DFT-r2SCAN gives AlSc$_{2}$Li$_{3}$S$_{6}$ [C2/m, no. 12] a cell volume V (24 atoms) of 415.2 Å³ and a volume per atom of 17.30 Å³.
SevenNet-0 (machine-learned potential) predicts that Mo$_{2}$Ta [Cmcm, no. 63] has a conventional cell volume (12 atoms) of 200.0 Å³.
PET-OMat-S (machine-learned potential) predicts that BaAs2 [P21/m] has a cell volume of 180.5 Å³, a number of formula units Z of 2 and a volume per atom of 30.08 Å³.
rev-vdW-DF2 predicts that MoF$_{5}$ [C2/m, no. 12] has a unit-cell volume (48 atoms) of 668.6 Å³ and a volume per atom of 13.93 Å³.
DFT-PBEsol predicts that AgAuAl2Se4 [I-4] has a unit cell volume of 382.8 Å³ and a number of atoms in the cell of 16.
EAM (force field) predicts that W3Mo2 [C2/m] has a unit cell volume of 158.7 Å³ and a number of atoms in the cell of 10.
DFT-r2SCAN predicts that SrZr(BO3)2 [R-3] has a unit cell volume (hexagonal axes, 30 atoms) of 367.5 Å³.
r²SCAN+U+rVV10 gives FeAgOBr$_{2}$ [P2$_{1}$/m, no. 11] a cell volume V (Z = 4) of 430.8 Å³.
r²SCAN+U predicts that CrFeMnO$_{4}$ [Imma, no. 74] has a unit cell volume (Z = 4) of 301.8 Å³.
DFT-PBEsol gives WSnZnO$_{6}$ [P-31c, no. 163] a conventional cell volume (Z = 2) of 202.3 Å³.
DFT-r2SCAN predicts that Al$_{4}$SiO$_{8}$ [C2/m, no. 12] has a unit cell volume of 246.9 Å³ and a number of formula units Z of 2.
DFT-r2SCAN gives Pt6InAl [P4/mmm] a volume of the conventional unit cell of 123.6 Å³ and a number of atoms in the cell of 8.
DFT (LDA) predicts that Pb$_{4}$SiC$_{3}$ [P3m1, no. 156] has a unit cell volume (8 atoms) of 152.1 Å³.
DFT-r2SCAN gives lautite (CuAsS) a cell volume V of 231.3 Å³ and a number of formula units Z of 4.
SevenNet-l3i5 (machine-learned potential) gives Zn$_{3}$MgO$_{4}$ [Amm2, no. 38] a unit cell volume of 206.9 Å³, a number of formula units Z of 2 and a volume per atom of 12.93 Å³.
DFT-r2SCAN predicts that Cd$_{2}$HgTl$_{3}$F$_{9}$ [P-3m1, no. 164] has a unit cell volume (15 atoms) of 264.0 Å³.
r²SCAN+rVV10 gives TcTlLiBr$_{6}$ [P-31c, no. 163] a unit cell volume (18 atoms) of 552.6 Å³.
r²SCAN+rVV10 gives Cs5SnBi2P [Pnma] a volume of the unit cell of 1605 Å³ and a number of atoms in the cell of 36.
r²SCAN+rVV10 predicts that Al$_{2}$TlCsCl$_{8}$ [R-3, no. 148] has a volume of the unit cell (hexagonal axes, Z = 3) of 1084 Å³.
DFT-r2SCAN predicts that Zr4BeB3N2 [R3m] has a unit cell volume (hexagonal axes) of 341.4 Å³ and a number of formula units Z of 3.
DFT-r2SCAN predicts that EuSrCl$_{2}$F$_{2}$ [P4mm, no. 99] has a unit cell volume of 117.7 Å³ and a number of formula units Z of 1.
DFT-HSE06 gives Ti$_{2}$HfB$_{4}$ [Immm, no. 71] a cell volume (14 atoms) of 143.2 Å³ and a volume per atom of 10.23 Å³.
DFT-r2SCAN predicts that Ti$_{5}$N$_{6}$ [Cmme, no. 67] has a unit cell volume of 444.8 Å³, a number of formula units Z of 4 and a volume per atom of 10.11 Å³.
PBEsol+D3 predicts that KTlCdSnSe4 [I222] has a unit cell volume (16 atoms) of 427.3 Å³ and a volume per atom of 26.70 Å³.